Within GLLB-SC, CoBO3 (R-3c) is found to have a calculated difference between the direct and fundamental band gaps (GLLB-SC) of 0.07 eV.